## CsCuO (space group I4/mmm), (001) surface
r2SCAN+rVV10 results
surface energy per unit area: 0.3 J/m2

## ordered MgGe0.5Si0.5N2 (110) surface (space group Pmn21, No. 31), slab thickness = 8.4 Å
DFT (PBEsol) results
surface energy per unit area: 1.6 J/m2

## Cu1 Ge1 Rh1 S4 (space group Imma, No. 74), temperature: 300 K
r2SCAN meta-GGA results
a-axis lattice thermal conductivity: 11 W m-1 K-1
lattice thermal conductivity along [010]: 12 W m-1 K-1
κ_L along c: 12 W m-1 K-1

## H4 Pb1 (space group C2/c, No. 15), under an applied pressure of 8 GPa
rVV10 results
remark: without LO-TO splitting
highest phonon wavenumber at q = 0 (without LO–TO splitting): 4179 cm-1

## MnHfF6 (space group R-3)
r2SCAN+rVV10 results
remark: doubtful: it relaxed to a cell whose proportions differ from the given one's by over 8%
largest on-site spin moment: 4.434 μB

## platinum(IV) pyrophosphate (space group P21/c, No. 14)
r2SCAN meta-GGA results
ε(0): 6

## Mg5In4 (space group I4/mmm)
r2SCAN meta-GGA results
remark: metallic, and in good metals electrons carry most of the heat
ratio of bulk modulus to shear modulus: 4.02
speed of longitudinal sound waves: 3.60 km/s
shear wave velocity: 1.56 km/s
mean acoustic wave velocity: 1.76 km/s
T_D: 184 K
minimum lattice thermal conductivity κ_min: 0.46 W m-1 K-1

## tetrachlorodiborane(4) (space group Pbca, No. 61)
r2SCAN+rVV10 results
calculated smallest direct gap: 3.14 eV

## IrCu3 (space group Pmmn)
r2SCAN meta-GGA results
ρ_calc: 12.82 g/cm^3
signed distance to the hull of all other phases (positive above): 60 meV per atom
atomisation energy per atom: 4.64 eV atom⁻¹
DOS(E_F): 0.65 per eV per atom

## B1 Li1 Se2 (space group I-42d, No. 122)
r2SCAN meta-GGA results
effective mass of electrons: 0.41 m0

## Bi2 Ca3 Te6 (space group R-3m, No. 166), neutral calcium-site vacancy (V_{Ca}), 6c position, (x, y, z) = (0, 0, 0.28), calcium-rich environment
r2SCAN+rVV10 results
unrelaxed formation energy E_f: 5.07 eV
change in total magnetization: 0.0 μB

## BaMg2Bi2 (space group P-3m1)
r2SCAN with spin–orbit coupling results
valence-band spin splitting: 0.00 meV
valence-band spin-splitting coefficient α: 0.00 eV Å
SOC-induced conduction-band spin splitting: 0.00 meV
SOC-induced spin-splitting parameter α (conduction band): 0.00 eV Å